Calculated properties

Compound; Symmetry; Case; Theory; Remark; Result
delafossite YCuO2; R-3m; interstitial O (O_{i}), growth conditions most conducive to defect formation; r²SCAN with HSE06 band edges; further charges may be stable; formation energy (E_F = E_g/2) 0.72 eV
C3 Fe2 O9; R3; -; r²SCAN+U; -; "E_hull 55 meV per atom; crystal density 2.91 g/cm³"
Co1 Nb1 Si1; Pnma; free holes; r²SCAN + spin-orbit coupling; The undoped crystal's own electrons and holes change the coefficient by 10 μV/K or more up to 10²¹ per cm³ at 300 K, up to 10²¹ at 600 K and up to 10²¹ at 900 K, and the second set's often at heavier doping and lower temperature too. Those values, of which some even have their sign reversed, hang on the overlap, and on giving electrons and holes the same relaxation time; "peak relaxation-time-normalized power factor at room temperature 0.46 ×10¹⁰ W/(m K² s); peak relaxation-time-normalized power factor at 600 K 0.44 ×10¹⁰ W/(m K² s); peak relaxation-time-normalized power factor at 900 K 0.35 ×10¹⁰ W/(m K² s)"
Ca1 In7 Mg3; Cmcm; -; r2SCAN; -; "V_zz(Ca) 1.52 ×10²¹ V/m²; (V_xx − V_yy)/V_zz at the Ca site 0.57; abs(C_Q) for Ca 1.50 MHz; max. NQR freq. (Ca) 0.309 MHz"
Co1 Sc2 Sn6; Cmmm; -; r2SCAN; metallic, and in good metals electrons carry most of the heat; "Pugh's ratio B/G 1.71; longitudinal acoustic velocity 4.32 km s⁻¹; transverse wave speed c_T 2.47 km s⁻¹; Debye sound velocity v_D 2.75 km s⁻¹; Debye temperature θ_D 291 K; minimum phonon thermal conductivity 0.65 W/mK"
O6 Sn1 Sr2 Zr1; C2/m; neutral missing Sr atom (v_{Sr}), 30-atom simulation cell; HSE12s; -; "calculated width of the largest electronic gap close to E_F 5.416 eV; calculated gap between the highest occupied and lowest unoccupied levels 0.294 eV; total magnetic moment per cell 2 Bohr magnetons; largest on-site spin moment 0.407 Bohr magnetons"
Ge3 Mg2 Y2; C2/m; -; r2SCAN; -; "partial DOS of Y 4d states at E_F per eV and Y atom 0.36; partial DOS of Ge 4s states at E_F per eV and Ge atom 0.012; partial DOS of Ge 4p states at E_F per eV and Ge atom 0.54"
C11H17ClO3Pd; P-1; -; r²SCAN+rVV10 shifted to the HSE06 gap; -; "n_∞ 1.70; high-frequency relative permittivity 2.90; n at 589 nm 1.74; optical anisotropy Δn in the long-wavelength limit 0.100; birefringence at a wavelength of 589 nm 0.127; Abbe number (ν_d) 26"